When a V_Fe center in loellingite FeAs2 (at the defect's most favorable μ limit) is calculated with r2SCAN with HSE06 band edges, the formation energy at the VBM for charge state +1 is 1.50 eV and the formation energy at the VBM for charge state 0 is 1.90 eV. When a Sr_Ag center in tetragonal NbCu2AgSe4 in P-42m (at the defect's most favorable μ limit) is calculated with r2SCAN+rVV10 with HSE06 band edges, the formation energy at the VBM for charge state +1 is 1.13 eV, the formation energy at the VBM for charge state 0 is 2.73 eV and the formation energy at the VBM for charge state -1 is 5.12 eV.